Calculated properties

We ran HSE on tetragonal K2ZrI4Br2 (I4/m, No. 87) and found that its volume is 41.6 Å³ per atom.
We ran r²SCAN+rVV10 on monoclinic TaPt2Se3 (P2_1/m, No. 11) and found that its interband ε2 (3 eV) is 12 and its interband ε2 (5 eV) is 7.8.
When orthorhombic LaY2Se4 (Cmcm, No. 63) is calculated with r²SCAN+rVV10, the shear modulus is 32.1 GPa, the Young's modulus is 83.2 GPa, the Poisson ratio is 0.30, the density is 5.59 g/cm³, the hydrostatic bulk modulus is 68.1 GPa and the universal anisotropy index is 0.44.
When In4Al3P6Sb (R3m) (on the lattice of In4Ga3P6Sb) is calculated with r²SCAN, the elastic constant C33 is 141.6 GPa, the elastic constant C44 is 33.04 GPa, the Poisson's ratio (Hill average) is 0.277, the longitudinal speed of sound in a polycrystal is 5.470 km/s, the transverse speed of sound in a polycrystal is 3.039 km/s and the elastic Debye temperature is 346.5 K.
We ran r²SCAN on orthorhombic Ba2VN3 (Cmce, No. 64) (at 600 kelvin) and found that its median speed (heat carriers along the worst direction) is 1.8 km/s and its median lifetime (heat carriers along the worst direction) is 4.4 ps.
When Co2Ni3Pt (R-3m) is calculated with r²SCAN, the nearest neighbours (Co–Ni) is 2.49 Å and the nearest neighbours (Ni–Pt) is 2.53 Å.
We ran r²SCAN+rVV10 on monoclinic RbTl3U2Se6 (C2/m, No. 12) and found that its calculated least direct gap is 0.39 eV and its calculated band gap with spin-orbit coupling is 0.24 eV.
We ran r²SCAN+rVV10 on trigonal Mg2TeS (P3m1, No. 156) and found that its mean Bader basin volume (Mg) is 6.9 Å³, its mean Bader basin volume (Te) is 53.4 Å³ and its mean Bader basin volume (S) is 42.9 Å³.